DFT results

Crystal; Symmetry; Method; Result
CoNiSi; P3m1; PET-OMat-S (machine-learned potential); conventional cell volume (Z = 2) 64.50 Å³
MgHgSi2P4; I-4; DFT-LDA; "cell volume 328.0 Å³; number of atoms in the cell 16"
Mg2Ga2O5 (magnesium gallium oxide); P63/mmc; DFT (r2SCAN); cell volume V (Z = 2) 196.2 Å³
LiAlO2 (lithium aluminum oxide); P4/nmm; DFT (r2SCAN); "cell volume V 65.44 Å³; number of atoms in the cell 8"
NiGe2P3; Cm; DFT (PBEsol); "unit cell volume 439.7 Å³; number of atoms in the cell 24; volume per atom 18.32 Å³"
Cs4Zn2SnSi (cesium zinc tin silicide); Amm2; AM05; unit cell volume (16 atoms) 643.5 Å³
orthorhombic ZnSiN2; -; DFT (PBE); "conventional cell volume 169.5 Å³; number of formula units Z 4"
Ta4BSe8; R3m; DFT (r2SCAN); unit-cell volume (hexagonal axes, 39 atoms) 796.8 Å³
Zn2VIO7; Pc; DFT (r2SCAN); "cell volume V 284.9 Å³; number of atoms in the cell 22"
Ti-Co-Al compound TiCoAl; P63/mmc; DFT (PBEsol); "cell volume V 159.5 Å³; number of atoms in the cell 12; volume per atom 13.29 Å³"
LaAlO3 (lanthanum aluminum oxide); P3m1; DFT (r2SCAN); volume of the unit cell (15 atoms) 189.7 Å³
Pd2SeSCl2; Cm; r²SCAN+rVV10; cell volume V (12 atoms) 260.4 Å³
Na2CuSiS2Se2; Fmm2; DFT (PBEsol); volume of the unit cell (32 atoms) 740.9 Å³
Cs3YBr6 (cesium yttrium bromide); Fm-3m; DFT (PBEsol); "volume of the conventional unit cell (40 atoms) 1796 Å³; volume per atom 44.90 Å³"
Hf3NbO8 (hafnium niobium oxide); I-42m; MACE-MPA-0 (machine-learned potential); "cell volume (24 atoms) 269.0 Å³; volume per atom 11.21 Å³"
RbB3O5; P212121; DFT (r2SCAN); "unit-cell volume 449.6 Å³; number of formula units Z 4; volume per atom 12.49 Å³"